[r2SCAN] (110)-oriented Sr2Cu3 surface in Cmcm, No. 63, Sr-terminated, with Sr and Cu beneath: γ_surf = 0.80 J m⁻²
[r2SCAN] Mg2CdAs2 in P3m1, No. 156: energy above the convex hull = 34 meV/atom, cohesive energy of the solid = 2.60 eV per atom, volumetric mass density = 4.75 g/cc
[r2SCAN] Bi3InO6 in R-3: enthalpy of formation = -1.37 eV per atom
[r2SCAN+rVV10] GaAlBi2 in I-42d, face: (2 1 8): area-weighted mean surface energy from the Wulff construction = 0.57 J m⁻², flatness of the Wulff construction = 1, equilibrium crystal shape (ECS) elongation = 1.05, particle sphericity from the Wulff construction = 0.94, nanoparticle formation energy (size 5 nm) = 0.162 eV per atom
[PBEsol] Li10SiP2S12 in P42mc, No. 105: volume = 18.6 Å³ per atom
[r2SCAN+D3(BJ)] Y4Sb2S3 in P-3m1, on the lattice of Bi4Sb2S3: min. optical phonon freq. at Γ (imag. as negative) = 34.03 1/cm
[r2SCAN] Ca3Cu2Sn3 in Cmcm: mean atoms-in-molecules (AIM) charge on Ca = 1.36 e, mean atoms-in-molecules (AIM) charge on Cu = -0.60 e, mean atoms-in-molecules (AIM) charge on Sn = -0.97 e
[r2SCAN+rVV10] amorphous Al0.89Si0.11O0.62N0.62 (remark: a learned potential made the glass): harmonic heat capacity at 100 K = 0.193 kJ/(kg K), harmonic heat capacity at 150 K = 0.364 kJ/(kg K), harmonic heat capacity at 200 K = 0.521 kJ/(kg K), harmonic heat capacity at 250 K = 0.654 kJ/(kg K), harmonic heat capacity at 300 K = 0.760 kJ/(kg K), harmonic heat capacity at 400 K = 0.910 kJ/(kg K)
[r2SCAN+rVV10] ML MoSSe (Se side down) contacted by CoSi2(111): unrelaxed separation energy per unit area = 0.394 J m⁻², interface distance d = 3.12 Å, work function Φ of the contact = 5.28 eV, VL shift on addition of the two-dimensional layer = 0.471 eV
[r2SCAN+rVV10] amorphous Ge38Se34S28 (remark: a learned potential made the glass): gravimetric density = 3.774 g/cc, modulus of elasticity = 21.802 GPa, mean number of nearest neighbours = 2.713, bond length (mean) = 2.333 Å, ΔEf = -0.222 eV per atom
[r2SCAN shifted to the HSE06 gap] Tl5SbO5 in Cmc21: RI at 589 nm (along a) = 2.80, index of refraction along b at a wavelength of 589 nm = 2.84, index of refraction along c at a wavelength of 589 nm = 2.77
[r2SCAN] MgHfPt2 in Cmcm: reflectance at 450 nm = 34 %, reflectance at 550 nm = 56 %, reflectance at 633 nm = 68 %, reflectance at 650 nm = 70 %
[r2SCAN+rVV10] CuUCl6 in Cm, No. 8: effective electron mass in the a direction = 12 m_0
[LDA] HfTiSn2C4 in P3m1, No. 156: enthalpy of formation = 0.37 eV per atom
[HSE06] Sc2Cu2Hf2AsS7 in P21/m, middle pair: computed highest occupied to lowest unoccupied eigenvalue gap = 0.000 eV
[r2SCAN+rVV10 shifted to the HSE06 gap] Cs3Rb2KH6 in C2/m, No. 12: photon energy hν at the 1 per micron onset of direct absorption = 3.49 eV, computed E_onset − Eg = 0.05 eV, photon energy hν at the 10 per micron onset of direct absorption = 3.99 eV, α at 589 nm (direct transitions only) = 0.00 per μm, ideal solar conversion efficiency of a 0.5 micron thick PV cell without phonon-assisted absorption = 1.3 %
[r2SCAN with HSE06 band edges] alpha-ZnP2O6, In atom occupying a Zn lattice site (remark: further charges may be stable): PL FWHM (300 K, hole capture, initial charge -1) = 0.79 eV
[r2SCAN with HSE06 band edges] Cu2P7 in C2/m, No. 12, As atom occupying a P lattice site, Wyckoff position 8j (0.12, 0.34, 0.17), chemical potential limit giving the lowest defect formation energy: formation energy at the VBM for charge state 0 = -0.02 eV
[r2SCAN+U] ZnFe2(AsO4)2(OH)2 in P21/c, (010) surface, ending in O over FeAsO3H: magnetic moment within the atomic spheres of the uppermost Fe atoms = 3.76 μB
[r2SCAN] Zr2RhZn in P4/mmm, No. 123: spectral extent of optical hyperbolicity = 0.00 eV, mean ε2 over 800–2500 nm (interband only, no Drude term) = 32
[rev-vdW-DF2] CdI2-type HfS2: min. optical phonon freq. at Γ (imag. as negative) = 148.1 1/cm, direction-averaged lattice contribution to the thermal conductivity at 300 K = 12.39 W/mK, lattice thermal conductivity perpendicular to the c axis at 300 K = 16.97 W/mK, c-axis component of the lattice thermal conductivity tensor at 300 K = 3.240 W/mK, direction-averaged lattice contribution to the thermal conductivity at 300 K with every element isotopically pure = 12.48 W/mK
[r2SCAN+U] Ba2Ti13O22 in P21, No. 4: nearest-neighbour Ti–O distance = 1.91 Å, nearest-neighbour Ba–O distance = 2.79 Å
[r2SCAN] Mg5Au2Bi2 in Cmce: Re εr at 633 nm wavelength = -11, imaginary part of the relative permittivity at 633 nm = 29
[r2SCAN+rVV10 shifted to the HSE06 gap] AcTeF in P63/mmc, No. 194: static refractive index n(0) = 2.45, ε∞ = 6.01, index of refraction at 589 nm = 2.66, long-wavelength birefringence = 0.152, Δn(589 nm) = 0.133, photon energy hν at the 1 per micron onset of direct absorption = 2.24 eV
[r2SCAN] La3Ag4Sn2 in C2/m, No. 12: principal component of the electric field gradient at the tin site = 1.33 ×10²¹ V/m², ηQ(Sn) = 0.61
[HSE06] NbCoPd in Imm2, No. 44 (remark: doubtful): electronic DOS in a window of about ±0.2 eV centered on the Fermi energy = 0.369 states/eV per atom, average electron speed at the Fermi level = 2.893 10⁵ m/s
[HSE06] Mg2YSi2 in P4/mmm, No. 123: K0 = 74 GPa
[r2SCAN] ScTaFe2 in Fm-3m: absolute value of the spin moment μS at the Fe site (SOC included) = 1.08 μB
[r2SCAN] (111)-oriented pyrite FeS2 surface in Pa-3, No. 205, terminated by 3 S, with S beneath: displacement of surface sulfur atoms away from the middle of the slab = -0.19 Å
[r2SCAN+rVV10 and r2SCAN] tetragonal TmAgTe2: Raman shift of the strongest line = 130 1/cm, % of total integrated Raman intensity in the dominant peak = 36, Raman scattering efficiency S of the strongest mode = 1600 ×10⁻⁹ per cm per sr, summed Raman efficiency ΣS_i (all peaks) = 4600 ×10⁻⁹ per cm per sr, average high-frequency dielectric constant ε∞ = 9.86
[r2SCAN] Li2PrIrH8 in P-3m1, No. 164: m* of holes parallel to the (001) plane = 0.24 m_0, mh* along c = 6.5 m_0
[r2SCAN] tetragonal HfF4: electron Fröhlich parameter αe = 6.79, Fröhlich α (holes) = 9.82, average longitudinal optical (LO) phonon energy = 60 meV